compound & symmetry & method & result & measured \\
\hline
Sc(OH)2Br & P21/c & r2SCAN+rVV10 & theoretical smallest valence-to-conduction band separation at the same k-point 4.73 eV & - \\
Sn3Te2I2 & R-3m & r²SCAN & theoretical smallest valence-to-conduction band separation at the same k-point 0.79 eV & - \\
cubic perovskite potassium manganese fluoride & Pm-3m & HSE & theoretical smallest valence-to-conduction band separation at the same k-point 5.20 eV; mass density 3.36 g cm⁻³ & density = 3.409 g/cm³ (cubic perovskite, 298 K, X-ray density) \\
CsScPb & P4/nmm & HSE & theoretical smallest valence-to-conduction band separation at the same k-point 1.23 eV & - \\
Li2MoF5 & C2/m & r²SCAN & theoretical smallest valence-to-conduction band separation at the same k-point 2.99 eV & - \\
Li3BiO4 & C2/m & HSE & theoretical smallest valence-to-conduction band separation at the same k-point 3.02 eV & - \\
Ba2SrF6 & P-3m1 & HSE & theoretical smallest valence-to-conduction band separation at the same k-point 8.73 eV & - \\
Rb2TlBiF6 & Fm-3m & HSE & theoretical smallest valence-to-conduction band separation at the same k-point 3.87 eV & - \\
Na5BiO5 & C2/m & r²SCAN & theoretical smallest valence-to-conduction band separation at the same k-point 1.64 eV & - \\
K2HfAs2O6 & R-3m & HSE & theoretical smallest valence-to-conduction band separation at the same k-point 5.17 eV; theoretical E_gap with SO coupling 4.76 eV & - \\
BaSn4O2(BO3)2 & C2/c & HSE & theoretical smallest valence-to-conduction band separation at the same k-point 1.85 eV & - \\
Li8PbO6 (octalithium plumbate) & R-3 & HSE & theoretical smallest valence-to-conduction band separation at the same k-point 4.37 eV; mass density 4.37 g cm⁻³; formation energy with respect to competing phases 2 meV per atom & - \\
LuSeF & Pnma & r²SCAN & theoretical smallest valence-to-conduction band separation at the same k-point 2.93 eV & - \\
Rb3V5O14 & P31m & HSE & theoretical smallest valence-to-conduction band separation at the same k-point 3.57 eV & - \\
SnPSeS2 & Pc & HSE & theoretical smallest valence-to-conduction band separation at the same k-point 2.49 eV & - \\
LuBiTe3 & R3m & HSE & theoretical smallest valence-to-conduction band separation at the same k-point 1.42 eV & - \\